{"compound": "Fe₂CuPdTe₈", "space_group": "C2/m", "method": "DFT (LDA)", "remark": "doubtful: it includes the strain energy of another functional's geometry", "formation energy from the elements [eV per atom]": -0.2}
{"compound": "MgIn₃", "space_group": "I4/mmm", "method": "DFT (r2SCAN)", "formation energy from the elements [eV per atom]": -0.1}
{"compound": "Pt₃Sb", "space_group": "P6₃/mmc", "method": "DFT (PBEsol)", "formation energy from the elements [eV per atom]": -0.1}
{"compound": "Zr₄CoRh", "space_group": "P4/nmm", "system": "periodic 2/2 multilayer", "method": "MACE-MPA-0 (machine-learned potential)", "formation energy from the elements [eV per atom]": -0.4}
{"compound": "Ti₄InSb", "space_group": "C2/m", "method": "DFT (r2SCAN)", "formation energy from the elements [eV per atom]": -0.3}
{"compound": "orthorhombic calcium zirconate", "method": "SCAN", "formation energy from the elements [eV per atom]": -3.6, "lab value": "formation enthalpy -1765.2 kJ/mol (298 K)"}
{"compound": "NiB₁₂H₁₂", "space_group": "C2/c", "method": "r2SCAN+rVV10", "formation energy from the elements [eV per atom]": -0.1}
{"compound": "GeMoTe6", "space_group": "C2/m", "method": "r2SCAN+rVV10", "formation energy from the elements [eV per atom]": -0.1}
{"compound": "Na₂MnGeO₄", "space_group": "Pc", "method": "r2SCAN+U", "formation energy from the elements [eV per atom]": -2.0}
{"compound": "TiPd", "space_group": "P4/nmm", "system": "no spin", "method": "DFT (r2SCAN)", "formation energy from the elements [eV per atom]": -0.5}
{"compound": "Cu2Ge", "space_group": "P4/nmm", "method": "RPA@r2SCAN", "formation energy from the elements [eV per atom]": 0.1}
{"compound": "BaSrCu₆Si₂", "space_group": "P2₁/m", "system": "periodic 2/2 multilayer", "method": "DFT (PBEsol)", "formation energy from the elements [eV per atom]": -0.2}
{"compound": "Mg3AuAl3Ge2", "space_group": "P-62m", "method": "DFT (r2SCAN)", "formation energy from the elements [eV per atom]": -0.3}
{"compound": "Cs2BaI4", "space_group": "C2/m", "method": "DFT (LDA)", "remark": "doubtful: it includes the strain energy of another functional's geometry", "formation energy from the elements [eV per atom]": -1.9}
{"compound": "TiCrAu10", "space_group": "Pmmm", "system": "1 + 1 superlattice", "method": "PET-OMat-S (machine-learned potential)", "formation energy from the elements [eV per atom]": -0.1}
{"compound": "quadruple perovskite SmCu₃Mn₄O₁₂", "method": "r2SCAN+U", "formation energy from the elements [eV per atom]": -1.9}
{"compound": "magnesite (magnesium carbonate)", "method": "vdW-DF3-opt2", "formation energy from the elements [eV per atom]": -2.2, "lab value": "formation enthalpy -1096 kJ/mol (trigonal)"}
{"compound": "Ge₂Si₃", "space_group": "Cm", "method": "vdW-DF-cx", "remark": "doubtful: it includes the strain energy of another functional's geometry", "formation energy from the elements [eV per atom]": 0.0}
{"compound": "CrTiVTe₄", "space_group": "Cm", "method": "DFT (r2SCAN)", "formation energy from the elements [eV per atom]": -0.6}
{"compound": "Pt₂Cu₃Au₃", "space_group": "P2/m", "system": "P2/m configuration, 67% heteroatomic pairs", "method": "SevenNet-0 (machine-learned potential)", "formation energy from the elements [eV per atom]": -0.1}
{"compound": "MnPd5Sb", "space_group": "P4/mmm", "method": "DFT (r2SCAN)", "formation energy from the elements [eV per atom]": -0.4}
{"compound": "Ti₄CrBi₂", "space_group": "I4/mcm", "method": "DFT (r2SCAN)", "formation energy from the elements [eV per atom]": -0.2}
{"compound": "CrS", "space_group": "C2/c", "method": "r2SCAN+rVV10", "formation energy from the elements [eV per atom]": -0.9, "lab value": "formation enthalpy -155.6 kJ/mol (monoclinic, 298 K)"}
{"compound": "Sr2PtSn6", "space_group": "P-3m1", "method": "DFT (LDA)", "remark": "doubtful: it includes the strain energy of another functional's geometry", "formation energy from the elements [eV per atom]": -0.6}